{"compound": "Ti₃CrC₄", "space_group": "Cmmm, orthorhombic", "method": "r2SCAN", "unit cell volume [Å³]": 156.3, "number of formula units Z": 2, "volume per atom [Å³]": 9.770}
{"compound": "V7Cu", "space_group": "Im-3m", "method": "HSE06", "unit cell volume [Å³]": 204.9, "number of atoms in the cell": 16}